Simulation summary

Compound	Symmetry	expt.	Method	Remark	Result
RuSb₂Te	#71	-	r2SCAN	-	density 7.69 g/cm³; cohesive energy 3.67 eV/atom; states at Fermi level 0.05 per eV per atom
Ba3Zn2Sb2Te2	R-3m	-	r2SCAN+rVV10	-	density 5.53 g/cm³; cohesive energy 3.55 eV/atom; states at Fermi level 0.016 per eV per atom
KHgBi	#187	-	LDA	-	density 7.09 g/cm³; states at Fermi level 0.075 per eV per atom
CsAgI₂	#119	-	r2SCAN+rVV10	-	density 5.10 g/cm³; energy above competing phases 10 meV/atom; cohesive energy 2.75 eV/atom
MgZrGa₂	#123	-	r2SCAN	-	density 5.83 g/cm³; cohesive energy 3.73 eV/atom; states at Fermi level 0.337 per eV per atom
SrY₂Te₃Se₃	#59	-	r2SCAN+rVV10	-	density 5.98 g/cm³; energy above competing phases 69 meV/atom; cohesive energy 4.53 eV/atom; states at Fermi level 0.14 per eV per atom
TeSe₃	#167	-	r2SCAN	doubtful	density 6.029 g/cm³
KFeCl₄	#88	-	r2SCAN+rVV10	-	density 2.37 g/cm³; energy above competing phases 6 meV/atom; cohesive energy 3.44 eV/atom
SrNi₃Rh₂Sb₃	#63	-	PBE	-	density 7.96 g/cm³; energy above competing phases 37 meV/atom; cohesive energy 4.33 eV/atom; states at Fermi level 0.57 per eV per atom
Li₃BiF₆	#9	-	r2SCAN	-	density 5.52 g/cm³; energy above competing phases 48 meV/atom; cohesive energy 4.13 eV/atom
H₂O	#109	H2O (hexagonal ice, P63/mmc): density = 0.917 g/cm³	r2SCAN	-	density 0.99 g/cm³
Mn₂C	#141	-	r2SCAN	-	density 5.83 g/cm³; energy above competing phases 74 meV/atom; cohesive energy 4.69 eV/atom; states at Fermi level 0.16 per eV per atom